Calculated properties

SrAs3 (C2/m)
functional: r2SCAN + spin-orbit coupling
r2SCAN+SOC band gap: 0.15 eV